Computed values

Q: What does r2SCAN+U+rVV10 give for Ca2NiO3Cl (P4/nmm)?
A: The interlayer slip barrier per unit area is 13.56 meV/Å² and the barrier height for layer gliding (at the higher-barrier gap where there are two) is 13.56 meV/Å².